Calculated properties

Task: estimate the r2SCAN+rVV10 result for Ba2AgO2Cl (space group R-3m, rhombohedral).
Answer: electrons per atom (filled shells, Ag 4d) 9.6, band centre from the valence band top (filled shells, Ag 4d) -2.77 eV, electrons per atom (filled shells, Ba 5p) 5.9, band centre from the valence band top (filled shells, Ba 5p) -11.01 eV, electrons per atom (filled shells, O 2p) 5.3 and band centre from the valence band top (filled shells, O 2p) -1.47 eV

In the lab, undoped ZnO (P63mc) shows a band gap of 3.2 eV (300 K).
Q: What does r2SCANh give for vanadium on the Zn site in rocksalt ZnO (with 3.7% vanadium) (remark: doubtful: the run may have ended in a false, metastable or unconverged electronic or spin state)?
A: The calculated widest gap near the Fermi level is 2.208 eV and the calculated gap between filled and empty levels is 0.000 eV.

Task: estimate the r2SCAN + spin-orbit coupling result for MgHgTe2 (magnesium mercury telluride) (space group R3m, rhombohedral) (remark: The undoped crystal's own electrons and holes change the coefficient by 10 μV/K or more up to 10¹⁸ per cm³ at 600 K and up to 10¹⁹ at 900 K, and the second set's often at heavier doping and lower temperature too. Those values, of which some even have their sign reversed, hang on the gap, and on giving electrons and holes the same relaxation time. r2SCAN usually makes a gap too narrow. HSE06 gives these bands a gap of 0.74 eV).
Answer: undoped conductivity over relaxation time (a, 300 K) 0.00034 ×10¹⁸ per Ω m s, undoped conductivity over relaxation time (a, 600 K) 0.057 ×10¹⁸ per Ω m s, undoped conductivity over relaxation time (a, 900 K) 0.40 ×10¹⁸ per Ω m s, undoped conductivity over relaxation time (c, 300 K) 0.00015 ×10¹⁸ per Ω m s, undoped conductivity over relaxation time (c, 600 K) 0.027 ×10¹⁸ per Ω m s and undoped conductivity over relaxation time (c, 900 K) 0.19 ×10¹⁸ per Ω m s

Task: estimate the r²SCAN result for Sr2La4Sn3O2 (strontium lanthanum tin oxide) (space group I4/mmm, tetragonal).
Answer: electrons per atom (filled shells, La 5d) 1.8, band centre from the Fermi level (filled shells, La 5d) -2.29 eV, electrons per atom (filled shells, La 4f) 0.2, band centre from the Fermi level (filled shells, La 4f) -2.11 eV, electrons per atom (filled shells, Sn 5s) 1.5 and band centre from the Fermi level (filled shells, Sn 5s) -6.62 eV

Q: What does r2SCAN with HSE06 band edges give for F on the S site (FS) in Ba2LaAg5S6 (barium lanthanum silver sulfide) (space group C2/m, monoclinic) (Wyck. 4i, x/a = 0.41, y/b = 0, z/c = 0.26)?
A: The zero phonon line (electron capture at charge 0) is 1.18 eV, the relaxation energy (electron capture at charge 0) is 0.45 eV, the mean phonon energy (electron capture at charge 0) is 21 meV, the lower bound on the Huang Rhys factor (electron capture at charge 0) is 21.5, the classical barrier to nonradiative capture (electron capture at charge 0) is 0.29 eV and the emission peak if radiative (electron capture at charge 0) is 0.73 eV.

Q: What does SOGGA give for Mn2Fe2HfZrSi4 (space group C222, orthorhombic) (sheared by +1.8% between the [010] and [001] axes)?
A: The net moment is 0.8 μB/atom.

Q: What does HSE06 + spin-orbit coupling give for positive charge carriers (holes) in Ba6HfO8 (barium hafnium oxide) (space group Fm-3m, cubic)?
A: The Seebeck coefficient at 300 K (doping 1e+18 per cm³) is 646 μV/K, the Seebeck coefficient at 300 K (doping 1e+19 per cm³) is 450 μV/K, the Seebeck coefficient at 300 K (doping 1e+20 per cm³) is 274 μV/K and the Seebeck coefficient at 300 K (doping 1e+21 per cm³) is 134 μV/K.

Q: What does r2SCAN+U shifted to the HSE06 gap give for Ba3MnTi2O8 (space group P-3m1)?
A: The onset of direct absorption at 1 per μm is 4.89 eV, the calculated onset above band gap is 0.44 eV, the onset of direct absorption at 10 per μm is 4.96 eV, the direct absorption at 589 nm is 0.00 per μm and the efficiency of an ideal solar cell 0.5 μm thick by direct absorption is 0.0 %.